DFT results

Task: estimate the r2SCAN on a learned potential's paths result for diffusion of interstitial silver in La₃AgGeS₇ (#173) (ion charge: 1, path: the easiest that leads in all three directions).
Answer: migration barrier in all three directions 0.60 eV

Q: What does r2SCAN on a learned potential's paths give for diffusion of interstitial germanium in La₅Ge₆ (#65) (path: the easiest that leads in all three directions)?
A: The migration barrier in all three directions is 1.89 eV.

Task: estimate the r2SCAN on a learned potential's paths result for diffusion of interstitial zinc in ordered inverse spinel Zn₂SnO₄ (#91) (ion charge: 2, path: the easiest that leads in all three directions).
Answer: migration barrier in all three directions 0.52 eV